Simulation summary

trigonal Mo3IrCuAl3 [#156] / PBEsol / elastic constant C44: 51.97 GPa / isotropic Poisson ratio (VRH): 0.332 / longitudinal wave speed c_L in a polycrystal: 5.550 km s⁻¹ / transverse elastic wave velocity in the polycrystal: 2.785 km s⁻¹ / Debye temperature from elastic wave velocities: 373.7 K
tetragonal MnCu4S5 [#82] / MACE-MPA-0 (machine-learned potential) / elastic constant C44: 32.59 GPa / isotropic Poisson ratio (VRH): 0.368 / longitudinal wave speed c_L in a polycrystal: 4.756 km s⁻¹ / transverse elastic wave velocity in the polycrystal: 2.175 km s⁻¹ / Debye temperature from elastic wave velocities: 278.7 K
tetragonal Ga2AsBi [#122] / PBEsol / elastic constant C44: 38.61 GPa / isotropic Poisson ratio (VRH): 0.265 / longitudinal wave speed c_L in a polycrystal: 3.771 km s⁻¹ / transverse elastic wave velocity in the polycrystal: 2.134 km s⁻¹ / Debye temperature from elastic wave velocities: 236.2 K
tetragonal Ba2MgZn3Si4 [#115] / PET-OMAD-S (machine-learned potential) / elastic constant C44: 50.99 GPa / isotropic Poisson ratio (VRH): 0.229
InAl5As4Sb2 [P3m1] / PBEsol / elastic constant C44: 24.40 GPa / isotropic Poisson ratio (VRH): 0.293 / Vickers hardness (empirical model): 4.379 GPa / longitudinal wave speed c_L in a polycrystal: 4.819 km s⁻¹ / transverse elastic wave velocity in the polycrystal: 2.608 km s⁻¹ / Debye temperature from elastic wave velocities: 293.5 K
rhombohedral Mg3Be4S3Te4 [#160] / PET-OMat-S (machine-learned potential) / elastic constant C44: 9.91 GPa / isotropic Poisson ratio (VRH): 0.352 / longitudinal wave speed c_L in a polycrystal: 4.461 km s⁻¹ / transverse elastic wave velocity in the polycrystal: 2.134 km s⁻¹ / Debye temperature from elastic wave velocities: 250.4 K
LaPdAs [I41md] / MACE-MPA-0 (machine-learned potential) / elastic constant C44: 24.72 GPa / isotropic Poisson ratio (VRH): 0.349 / longitudinal wave speed c_L in a polycrystal: 4.000 km s⁻¹ / transverse elastic wave velocity in the polycrystal: 1.926 km s⁻¹ / Debye temperature from elastic wave velocities: 226.4 K
Mg3PBr3 [Pm-3m] / HSE06 / elastic constant C44: 33.12 GPa / isotropic Poisson ratio (VRH): 0.228 / longitudinal wave speed c_L in a polycrystal: 5.169 km s⁻¹ / transverse elastic wave velocity in the polycrystal: 3.070 km s⁻¹ / Debye temperature from elastic wave velocities: 357.4 K
tetragonal WRu4 [#87] / MACE-MPA-0 (machine-learned potential) / elastic constant C44: 204.6 GPa / isotropic Poisson ratio (VRH): 0.291 / longitudinal wave speed c_L in a polycrystal: 6.330 km s⁻¹ / transverse elastic wave velocity in the polycrystal: 3.435 km s⁻¹ / Debye temperature from elastic wave velocities: 468.4 K
Na2CsNbO4 [I-42m] / MACE-MPA-0 (machine-learned potential) / elastic constant C44: 16.58 GPa / isotropic Poisson ratio (VRH): 0.294 / longitudinal wave speed c_L in a polycrystal: 3.915 km s⁻¹ / transverse elastic wave velocity in the polycrystal: 2.113 km s⁻¹ / Debye temperature from elastic wave velocities: 263.5 K
tetragonal BaSr4Ca4 [#139] / SevenNet-l3i5 (machine-learned potential) / elastic constant C44: 9.77 GPa / isotropic Poisson ratio (VRH): 0.321 / longitudinal wave speed c_L in a polycrystal: 2.955 km s⁻¹ / transverse elastic wave velocity in the polycrystal: 1.518 km s⁻¹ / Debye temperature from elastic wave velocities: 137.6 K
rhombohedral HInS2 [#160] / PBEsol+D3(BJ) / elastic constant C44: -2.44 GPa
Pb3BiO6 [R-3] / SevenNet-l3i5 (machine-learned potential) / elastic constant C44: 37.77 GPa / isotropic Poisson ratio (VRH): 0.301 / longitudinal wave speed c_L in a polycrystal: 3.736 km s⁻¹ / transverse elastic wave velocity in the polycrystal: 1.993 km s⁻¹ / Debye temperature from elastic wave velocities: 259.7 K
tetragonal BaAuGe3 [#107] / SevenNet-l3i5 (machine-learned potential) / elastic constant C44: 16.12 GPa / highest phonon frequency at q = 0 for the cell used in the calculation: 167.0 1/cm / isotropic Poisson ratio (VRH): 0.392 / longitudinal wave speed c_L in a polycrystal: 3.134 km s⁻¹ / transverse elastic wave velocity in the polycrystal: 1.323 km s⁻¹ / Debye temperature from elastic wave velocities: 155.1 K
tetragonal NiPtCo6 [#129] / SevenNet-0 (machine-learned potential) / elastic constant C44: 80.76 GPa / isotropic Poisson ratio (VRH): 0.360 / longitudinal wave speed c_L in a polycrystal: 5.009 km s⁻¹ / transverse elastic wave velocity in the polycrystal: 2.340 km s⁻¹ / Debye temperature from elastic wave velocities: 347.9 K
trigonal In2Al6As7P [#156] / PET-OMat-S (machine-learned potential) / elastic constant C44: 30.87 GPa / isotropic Poisson ratio (VRH): 0.261 / Vickers hardness (empirical model): 5.463 GPa / longitudinal wave speed c_L in a polycrystal: 5.293 km s⁻¹ / transverse elastic wave velocity in the polycrystal: 3.009 km s⁻¹ / Debye temperature from elastic wave velocities: 342.4 K
rhombohedral Cd2HgZn2Te5 [#160], R3m chemical order, 30% hetero-pairs / PET-OMat-S (machine-learned potential) / elastic constant C44: 13.90 GPa / highest phonon frequency at q = 0 for the cell used in the calculation: 175.1 1/cm / E − E(R3m order, 20% unlike pairs): -0.496 meV/atom / isotropic Poisson ratio (VRH): 0.315 / longitudinal wave speed c_L in a polycrystal: 3.118 km s⁻¹ / transverse elastic wave velocity in the polycrystal: 1.621 km s⁻¹
cubic Li2NiIn [#216] / vdW-DF-cx / elastic constant C44: 48.17 GPa / isotropic Poisson ratio (VRH): 0.297 / longitudinal wave speed c_L in a polycrystal: 4.404 km s⁻¹ / transverse elastic wave velocity in the polycrystal: 2.366 km s⁻¹ / Debye temperature from elastic wave velocities: 319.7 K
rhombohedral BaLa2Ru [#160] / MACE-MPA-0 (machine-learned potential) / elastic constant C44: 6.58 GPa / isotropic Poisson ratio (VRH): 0.326 / longitudinal wave speed c_L in a polycrystal: 2.423 km s⁻¹ / transverse elastic wave velocity in the polycrystal: 1.231 km s⁻¹ / Debye temperature from elastic wave velocities: 120.6 K
trigonal TeP2O6Cl2 [#147] / SevenNet-0+D3(BJ) (machine-learned potential) / elastic constant C44: 6.82 GPa / highest phonon frequency at q = 0 for the cell used in the calculation: 965.8 1/cm / isotropic Poisson ratio (VRH): 0.165
tetragonal Li4Au3Sb [#139] / PET-MAD-S 1.6 (machine-learned potential) / elastic constant C44: 29.88 GPa / isotropic Poisson ratio (VRH): 0.296 / longitudinal wave speed c_L in a polycrystal: 3.048 km s⁻¹ / transverse elastic wave velocity in the polycrystal: 1.640 km s⁻¹ / Debye temperature from elastic wave velocities: 215.1 K
rhombohedral AgCu [#166] / PET-OMAD-S (machine-learned potential) / elastic constant C44: 39.34 GPa / isotropic Poisson ratio (VRH): 0.358 / longitudinal wave speed c_L in a polycrystal: 4.317 km s⁻¹ / transverse elastic wave velocity in the polycrystal: 2.032 km s⁻¹ / Debye temperature from elastic wave velocities: 281.3 K
cubic LuZn2In [#225] / PBEsol / elastic constant C44: 29.09 GPa / direction-averaged ρλ: 23.41 10⁻¹⁶ Ω m² / isotropic Poisson ratio (VRH): 0.352 / longitudinal wave speed c_L in a polycrystal: 3.359 km s⁻¹ / transverse elastic wave velocity in the polycrystal: 1.605 km s⁻¹ / Debye temperature from elastic wave velocities: 202.5 K
CdHgBe2Te4 [P3m1] / PET-OMat-S (machine-learned potential) / elastic constant C44: 15.76 GPa / isotropic Poisson ratio (VRH): 0.307 / longitudinal wave speed c_L in a polycrystal: 3.328 km s⁻¹ / transverse elastic wave velocity in the polycrystal: 1.755 km s⁻¹ / Debye temperature from elastic wave velocities: 189.5 K